Calculated properties

ordered Zn0.25Cd0.75O in Pm-3m by PBE => cell volume (8 atoms) 102.7 Å³
MgIrZnSi in P-6m2 by r2SCAN => unit cell volume 124.2 Å³, number of atoms in the cell 8
CoV2 in Fm-3m by RPBE => unit cell volume 175.2 Å³, number of atoms in the cell 12
B3 magnesia by PBEsol => cell volume V (Z = 4) 95.55 Å³
LuZn2Al2 in I4/mmm by r2SCAN => unit cell volume 175.4 Å³, number of atoms in the cell 10
hcp niobium metal by optB88-vdW => cell volume (2 atoms) 37.57 Å³
Mo6RhPt in P4/mmm by PET-MAD-S 1.6 (machine-learned potential) => unit cell volume (8 atoms) 122.1 Å³, volume per atom 15.26 Å³
TaMoS4 in Cm by r²SCAN+D3(BJ) => conventional cell volume 222.1 Å³, number of formula units Z 2, volume per atom 18.51 Å³
CdMgSn2O6 in R3 by PBE+D3 => conventional cell volume (hexagonal axes) 371.6 Å³, number of formula units Z 3
RuCoPtAg in Pmmm by MACE-MPA-0 (machine-learned potential) => unit-cell volume (4 atoms) 58.12 Å³
AgNa7O4 in R-3m by PBE => unit cell volume (hexagonal axes, Z = 3) 755.2 Å³
UPtGa in P-62m by r2SCAN => volume of the unit cell 179.3 Å³, number of atoms in the cell 9
hexagonal Gd2O3 in P-3m1 by HSE06 => unit cell volume (Z = 1) 71.10 Å³
RbAg4Cl5 in I-4 by HSE06 => unit-cell volume (20 atoms) 613.0 Å³
Na2Au4Zn3 in Cmcm by r2SCAN => cell volume 650.2 Å³, number of atoms in the cell 36
MgNi6As4 in P-6m2 by r2SCAN => unit cell volume 146.5 Å³, number of formula units Z 1